Calculated properties

At the PET-OMat, anharmonic (SCPH), at 300 K, on a structure that the potential relaxed and DFT didn't level, CsFeO2 (Fd-3m) (temperature: 300) shows a V(300 K) from SCPH with an ML potential of 20.47 Å³ per atom.